When cubic Ge(111)/trigonal CaMg₂N₂(0001) is calculated with r2SCAN+rVV10 with HSE06 band edges, the valence offset (film less substrate) is 1.13 eV and the conduction offset (film less substrate) is -1.51 eV.
We ran r²SCAN on Sr2Al2O5 in Ima2 and found that its largest longitudinal e is 0.99 C/m², its largest longitudinal d is 6.6 pC/N, its largest shear d is 12.3 pC/N, its size of hydrostatic d is 1.5 pC/N, its largest longitudinal g is 38.5 mV m/N and its largest thickness coupling k2 is 2.7 %.
When cubic IrRe₃ in #221 (on the lattice of Mn3Ir) is calculated with r²SCAN (remark: doubtful), the density of states within about 0.2 eV of the Fermi level is 0.732 states/eV per atom and the elastic constant C12 is 250.5 GPa.
We ran PBE0-1/3 on monoclinic BAl₂N₃ in #9 and found that its calculated smallest direct gap is 6.006 eV.
When rhombohedral Hg₂Cd₃SeTe₄ in #160 (-0.8% biaxial strain in the (10-10) plane) is calculated with Stillinger-Weber (force field), the lowest optical phonon at the zone centre (negative if imaginary) is 25.91 cm⁻¹.
When the La_Al-V_Al complex in alpha-aluminum oxide is calculated with PBE0 (remark: La_Al–v_Al(+2) can rearrange into a lower defect; the host may rearrange around La_Al–v_Al(+2); La_Al–v_Al(0) can rearrange into a lower defect; the host may rearrange around La_Al–v_Al(0); La_Al–v_Al can rearrange into a lower defect), the transition level above valence band (+2/0) is 0.91 eV.
We ran r²SCAN on tetragonal GaRu₂Hf in #123 and found that its volume is 15.1 Å³/atom.
We ran r2SCAN+rVV10 on hexagonal CdSe(101̄0) covered by tetragonal MoO₂(100) and found that its shortest distance across is 2.25 Å and its interface dipole is 0.720 eV.
When monoclinic InTlP₂S₇ in #5 is calculated with r2SCAN+rVV10, the energy above hull is 2 meV/atom, the cohesive energy is 3.52 eV/atom, the density is 3.76 g/cm³ and the formation energy with spin-orbit coupling is -0.441 eV/atom.
We ran r²SCAN on tetragonal Mn₃V₂Ti in #123 and found that its unscreened plasma energy of free electrons is 4.20 eV, its least unscreened plasma energy over polarisations is 3.97 eV, its lowest plasmon is 9.93 eV, its sunlight absorbed by an opaque piece is 44 %, its daylight through a 10 nm film is 25 % and its width of hyperbolic range is 0.00 eV.
We ran r²SCAN on monoclinic SrCaO₄ in #12 (remark: has imaginary modes) and found that its most imaginary phonon frequency is -62 cm-1 and its highest phonon frequency is 926 cm-1.
When orthorhombic Al₅Pd₆ in #71 is calculated with r²SCAN, the unscreened plasma energy of free electrons is 5.78 eV, the least unscreened plasma energy over polarisations is 5.27 eV, the lowest plasmon is 17.44 eV, the plasmonic quality −ε1/ε2 at 633 nm is 1.3, the sunlight absorbed by an opaque piece is 30 % and the daylight through a 10 nm film is 47 %.
We ran r2SCAN+rVV10 on tetragonal PbTiO₃(100) covered by monoclinic MoO₂(010) and found that its shortest distance across is 1.83 Å and its interface dipole is 0.70 eV.
When tetragonal Y₂Ge₃N₄ in #113 is calculated with HSE, the energy of formation is -0.68 eV/atom.
When the F(1s) photoemission peak of orthorhombic LiBF₄·H₂O in #52 is calculated with HSE, the binding energy from the valence band top is 681.42 eV.
When tetragonal GeSi₃C₄ in #115 (+1.5% uniaxial strain along [001]) is calculated with HSE, the calculated smallest direct gap is 2.414 eV.